DFT-r2SCAN run on AgCd2AlS4 (space group I-42m) (remark: signs depend on the cell's orientation) finished: second-order non-linear optical coefficient d14 = -8.67 pm/V
DFT-r2SCAN run on Ge2 O7 Sr1 Zr1 (space group C2, no. 5) (remark: signs depend on the cell's orientation) finished: second-order non-linear optical coefficient d14 = -1.06 pm/V, second-order non-linear optical coefficient d23 = 1.01 pm/V, second-order non-linear optical coefficient d22 = -0.72 pm/V, second-order non-linear optical coefficient d16 = -0.54 pm/V
DFT-r2SCAN run on NaBaIrH6 (space group F-43m) (remark: signs depend on the cell's orientation) finished: second-order non-linear optical coefficient d14 = -6.13 pm/V